Task: estimate the r²SCAN + SOC result for hole transport in C6H8O4Zn (P-1) (remark: The holes are so heavy that they may hop rather than move in bands, which the calculation assumes).
Answer: highest power factor over relaxation time (300 K) 4.5 ×10¹⁰ W/(m K² s), highest power factor over relaxation time (600 K) 5.8 ×10¹⁰ W/(m K² s) and highest power factor over relaxation time (900 K) 6.3 ×10¹⁰ W/(m K² s)

Task: estimate the HSE06 + SOC result for hole transport in HfZn2O4 (C2/m).
Answer: highest power factor over relaxation time (300 K) 16 ×10¹⁰ W/(m K² s), highest power factor over relaxation time (600 K) 48 ×10¹⁰ W/(m K² s) and highest power factor over relaxation time (900 K) 71 ×10¹⁰ W/(m K² s)

Task: estimate the r²SCAN + SOC result for free carriers (electrons) in TiSrN2 (P4/nmm) (remark: The undoped crystal's own electrons and holes change the coefficient by 10 μV/K or more up to 10¹⁸ per cm³ at 900 K, and the second set's often at heavier doping and lower temperature too. Those values hang on the gap, and on giving electrons and holes the same relaxation time. r2SCAN usually makes a gap too narrow. HSE06 gives these bands a gap of 1.94 eV).
Answer: highest power factor over relaxation time (300 K) 7.2 ×10¹⁰ W/(m K² s), highest power factor over relaxation time (600 K) 14 ×10¹⁰ W/(m K² s) and highest power factor over relaxation time (900 K) 19 ×10¹⁰ W/(m K² s)

Task: estimate the r²SCAN + SOC result for free carriers (electrons) in AlGaZnTe2Se2 (P1).
Answer: highest power factor over relaxation time (300 K) 6.3 ×10¹⁰ W/(m K² s), highest power factor over relaxation time (600 K) 21 ×10¹⁰ W/(m K² s) and highest power factor over relaxation time (900 K) 38 ×10¹⁰ W/(m K² s)

Task: estimate the r²SCAN + SOC result for holes in BaSr2As2 (P-3m1).
Answer: highest power factor over relaxation time (300 K) 29 ×10¹⁰ W/(m K² s), highest power factor over relaxation time (600 K) 33 ×10¹⁰ W/(m K² s) and highest power factor over relaxation time (900 K) 33 ×10¹⁰ W/(m K² s)

Q: What does HSE06 + SOC give for hole transport in Al2SrS4 (Fddd)?
A: The highest power factor over relaxation time (300 K) is 13 ×10¹⁰ W/(m K² s), the highest power factor over relaxation time (600 K) is 18 ×10¹⁰ W/(m K² s) and the highest power factor over relaxation time (900 K) is 18 ×10¹⁰ W/(m K² s).

Task: estimate the HSE06 + SOC result for free carriers (electrons) in Li3VO4·8H2O (P1) (remark: The electrons are so heavy that they may hop rather than move in bands, which the calculation assumes).
Answer: highest power factor over relaxation time (300 K) 5.4 ×10¹⁰ W/(m K² s), highest power factor over relaxation time (600 K) 3.9 ×10¹⁰ W/(m K² s) and highest power factor over relaxation time (900 K) 2.9 ×10¹⁰ W/(m K² s)

Q: What does HSE06 + SOC give for hole transport in Pt2RbSe3 (R-3m)?
A: The highest power factor over relaxation time (300 K) is 12 ×10¹⁰ W/(m K² s), the highest power factor over relaxation time (600 K) is 24 ×10¹⁰ W/(m K² s) and the highest power factor over relaxation time (900 K) is 34 ×10¹⁰ W/(m K² s).

Q: What does r²SCAN + SOC give for hole transport in L12 Pt3Zr (Pm-3m) (remark: The undoped crystal's own electrons and holes change the coefficient by 10 μV/K or more up to 10²⁰ per cm³ at 300 K, up to 10²⁰ at 600 K and up to 10²⁰ at 900 K, and the second set's often at heavier doping and lower temperature too. Those values, of which some even have their sign reversed, hang on the overlap, and on giving electrons and holes the same relaxation time. HSE06 gives these bands no gap)?
A: The highest power factor over relaxation time (300 K) is 0.39 ×10¹⁰ W/(m K² s), the highest power factor over relaxation time (600 K) is 0.25 ×10¹⁰ W/(m K² s) and the highest power factor over relaxation time (900 K) is 0.83 ×10¹⁰ W/(m K² s).

Task: estimate the HSE06 + SOC result for hole transport in defect chalcopyrite Al2CdS4 (I-4).
Answer: highest power factor over relaxation time (300 K) 36 ×10¹⁰ W/(m K² s), highest power factor over relaxation time (600 K) 39 ×10¹⁰ W/(m K² s) and highest power factor over relaxation time (900 K) 40 ×10¹⁰ W/(m K² s)

Q: What does r²SCAN + SOC give for free carriers (electrons) in In2ZnTeS3 (P1)?
A: The highest power factor over relaxation time (with a coefficient of at least 100 microvolt per K, 600 K) is 4.7 ×10¹⁰ W/(m K² s) and the highest power factor over relaxation time (with a coefficient of at least 100 microvolt per K, 900 K) is 9.7 ×10¹⁰ W/(m K² s).

Task: estimate the HSE06 + SOC result for electrons in SrLa2Se4 (I-42d).
Answer: highest power factor over relaxation time (300 K) 15 ×10¹⁰ W/(m K² s), highest power factor over relaxation time (600 K) 39 ×10¹⁰ W/(m K² s) and highest power factor over relaxation time (900 K) 58 ×10¹⁰ W/(m K² s)

Task: estimate the HSE06 + SOC result for free carriers (electrons) in beta-Al2SrO4 (P6_3).
Answer: highest power factor over relaxation time (300 K) 2.7 ×10¹⁰ W/(m K² s), highest power factor over relaxation time (600 K) 7.5 ×10¹⁰ W/(m K² s) and highest power factor over relaxation time (900 K) 14 ×10¹⁰ W/(m K² s)

Q: What does HSE06 + SOC give for free carriers (electrons) in Zn2P2Se6 (R-3)?
A: The highest power factor over relaxation time (with a coefficient of at least 100 microvolt per K, 300 K) is 2.4 ×10¹⁰ W/(m K² s) and the highest power factor over relaxation time (with a coefficient of at least 100 microvolt per K, 600 K) is 30 ×10¹⁰ W/(m K² s).

Q: What does r²SCAN + SOC give for free carriers (electrons) in In2Se3 (Cc)?
A: The highest power factor over relaxation time (300 K) is 1.5 ×10¹⁰ W/(m K² s), the highest power factor over relaxation time (600 K) is 4.0 ×10¹⁰ W/(m K² s) and the highest power factor over relaxation time (900 K) is 7.2 ×10¹⁰ W/(m K² s).

Q: What does HSE06 + SOC give for free carriers (electrons) in cubic antiperovskite Rb3OBr?
A: The highest power factor over relaxation time (300 K) is 2.5 ×10¹⁰ W/(m K² s), the highest power factor over relaxation time (600 K) is 7.0 ×10¹⁰ W/(m K² s) and the highest power factor over relaxation time (900 K) is 13 ×10¹⁰ W/(m K² s).